TaVFe6 (P4/mmm) was studied in DFT-r2SCAN, where its unit-cell volume (8 atoms) equals 100.2 Å³. Within PET-MAD-S 1.6 (machine-learned potential), La3Tl (Pm-3m) is found to have a unit-cell volume (4 atoms) of 130.9 Å³ and a volume per atom of 32.72 Å³. Within DFT-r2SCAN, AgGaOS (P21/c) is found to have a unit-cell volume of 293.3 Å³ and a number of formula units Z of 4. Within DFT-r2SCAN, RbBrClF (P4mm) is found to have a unit-cell volume of 114.0 Å³ and a number of formula units Z of 1. Within MACE-MPA-0 (machine-learned potential), Mo5Cr3 (Cmmm) is found to have a unit-cell volume of 227.8 Å³ and a number of formula units Z of 2. Within vdW-DF-cx, ordered ZnS0.25Te0.75 (P3m1) is found to have a unit-cell volume of 208.7 Å³ and a number of atoms in the cell of 8. Within PET-OMat-S (machine-learned potential), paraelectric LiNbO3 (R-3c) is found to have a unit-cell volume (hexagonal axes, 30 atoms) of 331.8 Å³. Within DFT (LDA), GeSe (germanium selenide) (P-1) is found to have a unit-cell volume (4 atoms) of 100.6 Å³.